Calculated properties

With r2SCAN, we obtain for Co2B (I4/mcm, tetragonal) a magnetization μ_0M (r2SCAN) of 1.23 T, a magnetic anisotropy field μ₀H_K calculated self-consistently with r²SCAN of -4.2 T, an upper bound on (BH)_max from self-consistent r2SCAN of 0 kJ/m³ and a magnetic hardness parameter κ (self-consistent r2SCAN) of 0.00.